Calculated properties

SevenNet-l3i5 (machine-learned potential) run on Zn3CaO4 (P-43m) finished: aggregate compressional wave velocity V_P = 5.643 km s⁻¹, polycrystalline shear wave velocity = 2.451 km s⁻¹, Debye temperature derived from elastic moduli = 345.3 K